Computed values

Ni(NH3)2C2O4 in No. 12 was studied in derived from the RPA on the spins' coupling (on r2SCAN+U's orbitals), where its RPA energy of the ferromagnetic state relative to the most stable antiparallel order equals 7.3 meV per magnetic atom.